DFT results

Mg2Fe3GeSi2N8 in P-4 / r2SCAN / density 4.33 g/cm³ / energy above competing phases 80 meV/atom / cohesive energy 4.99 eV/atom / states at Fermi level 0.45 per eV per atom